Computed values

crystal & space group & observed & functional & remark & result \\
\hline
Sc$_2$ZrAg$_6$ & #12 & - & r2SCAN meta-GGA & - & energy above hull 102 meV/atom; cohesive energy 3.56 eV/atom; states at Fermi level 0.45 per eV per atom; unenhanced Sommerfeld coefficient 9.63 mJ/(mol K²); density 8.08 g/cm³ \\
Ca$_2$Pt$_4$InGe$_3$ & #115 & - & r2SCAN meta-GGA & - & energy above hull 29 meV/atom; cohesive energy 4.91 eV/atom; states at Fermi level 0.44 per eV per atom; unenhanced Sommerfeld coefficient 10.3 mJ/(mol K²); density 10.18 g/cm³; formation energy with spin-orbit coupling -0.798 eV/atom \\
Mg$_6$PdIn$_5$ & #65 & - & r2SCAN meta-GGA & - & energy above hull 30 meV/atom; cohesive energy 2.41 eV/atom; states at Fermi level 0.34 per eV per atom; unenhanced Sommerfeld coefficient 9.6 mJ/(mol K²); density 5.38 g/cm³ \\
RaSrAs$_6$ & #8 & - & r2SCAN+rVV10 & - & energy above hull 24 meV/atom; cohesive energy 3.46 eV/atom; states at Fermi level 0.06 per eV per atom; unenhanced Sommerfeld coefficient 1.04 mJ/(mol K²); density 5.83 g/cm³; formation energy with spin-orbit coupling -0.713 eV/atom \\
BiRhRuO$_6$ & #102 & - & r2SCAN meta-GGA & - & energy above hull 80 meV/atom; cohesive energy 4.49 eV/atom; states at Fermi level 0.10 per eV per atom; unenhanced Sommerfeld coefficient 2.16 mJ/(mol K²); density 7.97 g/cm³; formation energy with spin-orbit coupling -0.987 eV/atom \\
η-AuSn$_4$ & #68 & AuSn4 (η, Aea2): formation enthalpy -38.7 kJ/mol (273 K); AuSn4 (η, PtSn4 type, Aea2): density 9.2 g/cm³ & r2SCAN meta-GGA & - & energy above hull 80 meV/atom; cohesive energy 3.27 eV/atom; states at Fermi level 0.43 per eV per atom; unenhanced Sommerfeld coefficient 5.05 mJ/(mol K²); density 8.75 g/cm³; formation energy with spin-orbit coupling 0.023 eV/atom \\
Cs$_3$Ag$_2$PdBr$_9$ & #164 & - & r2SCAN+rVV10 & - & energy above hull 9 meV/atom; cohesive energy 2.89 eV/atom; states at Fermi level 0.24 per eV per atom; unenhanced Sommerfeld coefficient 8.4 mJ/(mol K²); density 5.25 g/cm³ \\
Mg$_4$AgAu & #12 & - & r2SCAN meta-GGA & - & energy above hull 62 meV/atom; cohesive energy 2.49 eV/atom; states at Fermi level 0.27 per eV per atom; unenhanced Sommerfeld coefficient 3.78 mJ/(mol K²); density 5.87 g/cm³; formation energy with spin-orbit coupling -0.304 eV/atom \\
Pt$_7$InB$_2$ & #21 & - & r2SCAN meta-GGA & - & energy above hull 0.0 meV/atom; cohesive energy 5.82 eV/atom; states at Fermi level 0.39 per eV per atom; unenhanced Sommerfeld coefficient 9.3 mJ/(mol K²); density 17.29 g/cm³; formation energy with spin-orbit coupling -0.326 eV/atom \\
Cs$_4$CuP$_2$ & #166 & - & r2SCAN+rVV10 & - & energy above hull 54 meV/atom; cohesive energy 2.43 eV/atom; states at Fermi level 0.87 per eV per atom; unenhanced Sommerfeld coefficient 14.42 mJ/(mol K²); density 3.84 g/cm³ \\
CoCu & #166 & - & r2SCAN meta-GGA & - & energy above hull 70 meV/atom; cohesive energy 4.24 eV/atom; states at Fermi level 0.46 per eV per atom; unenhanced Sommerfeld coefficient 2.18 mJ/(mol K²); density 9.18 g/cm³ \\
Hf$_2$TiNi$_2$Rh$_2$As$_4$ & #6 & - & r2SCAN meta-GGA & - & energy above hull 48 meV/atom; cohesive energy 5.29 eV/atom; states at Fermi level 0.59 per eV per atom; unenhanced Sommerfeld coefficient 15.4 mJ/(mol K²); density 9.66 g/cm³; formation energy with spin-orbit coupling -0.832 eV/atom \\
Y$_4$FeZn & #15 & - & r2SCAN meta-GGA & - & energy above hull 109 meV/atom; cohesive energy 3.80 eV/atom; states at Fermi level 0.67 per eV per atom; unenhanced Sommerfeld coefficient 9.48 mJ/(mol K²); density 5.05 g/cm³ \\
Nb$_4$MnSi & #124 & - & r2SCAN meta-GGA & - & energy above hull 96 meV/atom; cohesive energy 5.85 eV/atom; states at Fermi level 0.92 per eV per atom; unenhanced Sommerfeld coefficient 12.96 mJ/(mol K²); density 7.65 g/cm³ \\
MgPdPtSn & #216 & - & r2SCAN meta-GGA & - & energy above hull 35 meV/atom; cohesive energy 4.37 eV/atom; states at Fermi level 0.34 per eV per atom; unenhanced Sommerfeld coefficient 3.16 mJ/(mol K²); density 11.02 g/cm³; formation energy with spin-orbit coupling -0.652 eV/atom \\
Pa$_3$PuO$_8$ & #221 & - & r2SCAN+U & - & energy above hull 0.0 meV/atom; states at Fermi level 0.38 per eV per atom; unenhanced Sommerfeld coefficient 10.8 mJ/(mol K²); density 10.86 g/cm³; states at Fermi level with spin-orbit coupling 0.59 per eV per atom \\
CaYMg$_{14}$ & #187 & - & r2SCAN meta-GGA & - & energy above hull 56 meV/atom; cohesive energy 1.88 eV/atom; states at Fermi level 0.46 per eV per atom; unenhanced Sommerfeld coefficient 17.4 mJ/(mol K²); density 1.98 g/cm³ \\
ScRuSn & Cmcm & - & r2SCAN meta-GGA & - & energy above hull 92 meV/atom; cohesive energy 5.09 eV/atom; states at Fermi level 0.52 per eV per atom; unenhanced Sommerfeld coefficient 3.66 mJ/(mol K²); density 7.65 g/cm³; formation energy with spin-orbit coupling -0.564 eV/atom \\
Ba$_2$NiCuN & #123 & - & r2SCAN meta-GGA & - & energy above hull 72 meV/atom; cohesive energy 3.78 eV/atom; states at Fermi level 0.45 per eV per atom; unenhanced Sommerfeld coefficient 5.25 mJ/(mol K²); density 5.90 g/cm³ \\
La4GeAs2S & P2/m & - & r2SCAN+rVV10 & - & energy above hull 20 meV/atom; cohesive energy 5.56 eV/atom; states at Fermi level 0.13 per eV per atom; unenhanced Sommerfeld coefficient 2.40 mJ/(mol K²); density 5.85 g/cm³ \\
Ra3AmTa2O9 & P-3m1 & - & r2SCAN meta-GGA & - & energy above hull 0.0 meV/atom; cohesive energy 6.38 eV/atom; states at Fermi level 0.16 per eV per atom; unenhanced Sommerfeld coefficient 5.5 mJ/(mol K²); density 9.99 g/cm³; formation energy with spin-orbit coupling -3.166 eV/atom \\
In$_3$Se$_4$ & #215 & - & r2SCAN+rVV10 & - & energy above hull 99 meV/atom; cohesive energy 3.25 eV/atom; states at Fermi level 0.33 per eV per atom; unenhanced Sommerfeld coefficient 5.39 mJ/(mol K²); density 5.15 g/cm³ \\
Ba$_8$CuGa$_2$ & #12 & - & r2SCAN meta-GGA & - & energy above hull 34 meV/atom; cohesive energy 2.51 eV/atom; states at Fermi level 0.63 per eV per atom; unenhanced Sommerfeld coefficient 16.3 mJ/(mol K²); density 4.53 g/cm³ \\
Mg2SbN & P63/mmc & - & r2SCAN meta-GGA & - & energy above hull 33 meV/atom; cohesive energy 3.35 eV/atom; states at Fermi level 0.10 per eV per atom; unenhanced Sommerfeld coefficient 0.92 mJ/(mol K²); density 4.59 g/cm³; formation energy with spin-orbit coupling -0.666 eV/atom \\
CaPt$_4$Ga$_2$ & #136 & - & r2SCAN meta-GGA & - & energy above hull 29 meV/atom; cohesive energy 5.18 eV/atom; states at Fermi level 0.37 per eV per atom; unenhanced Sommerfeld coefficient 6.09 mJ/(mol K²); density 13.24 g/cm³; formation energy with spin-orbit coupling -0.797 eV/atom \\
Sr$_4$In$_3$Si & #25 & - & r2SCAN meta-GGA & - & energy above hull 27 meV/atom; cohesive energy 2.91 eV/atom; states at Fermi level 0.27 per eV per atom; unenhanced Sommerfeld coefficient 5.20 mJ/(mol K²); density 4.41 g/cm³ \\
LaY$_2$InO & #123 & - & r2SCAN meta-GGA & - & energy above hull 51 meV/atom; cohesive energy 5.02 eV/atom; states at Fermi level 0.60 per eV per atom; unenhanced Sommerfeld coefficient 7.10 mJ/(mol K²); density 6.35 g/cm³ \\
PrPdSn & #189 & - & r2SCAN meta-GGA & 4f levels left out & energy above hull 0.0 meV/atom; states at Fermi level 0.31 per eV per atom; unenhanced Sommerfeld coefficient 2.22 mJ/(mol K²); density 8.64 g/cm³; formation energy with spin-orbit coupling -0.946 eV/atom \\
Heusler Pd$_2$ZrIn & - & - & r2SCAN meta-GGA & - & energy above hull 0.0 meV/atom; cohesive energy 4.82 eV/atom; states at Fermi level 0.65 per eV per atom; unenhanced Sommerfeld coefficient 6.16 mJ/(mol K²); density 9.76 g/cm³ \\
Mg$_2$NiGe$_2$ & #12 & - & r2SCAN meta-GGA & - & energy above hull 37 meV/atom; cohesive energy 3.45 eV/atom; states at Fermi level 0.31 per eV per atom; unenhanced Sommerfeld coefficient 3.60 mJ/(mol K²); density 5.00 g/cm³ \\
Hf2RhPd5 & Pbam & - & r2SCAN meta-GGA & - & energy above hull 0.0 meV/atom; cohesive energy 5.70 eV/atom; states at Fermi level 0.42 per eV per atom; unenhanced Sommerfeld coefficient 7.84 mJ/(mol K²); density 13.16 g/cm³; formation energy with spin-orbit coupling -0.869 eV/atom \\
Mg2Pd5Pt5 & C2/m & - & r2SCAN meta-GGA & - & energy above hull 63 meV/atom; cohesive energy 4.71 eV/atom; states at Fermi level 0.97 per eV per atom; unenhanced Sommerfeld coefficient 27.4 mJ/(mol K²); density 14.22 g/cm³; formation energy with spin-orbit coupling -0.342 eV/atom \\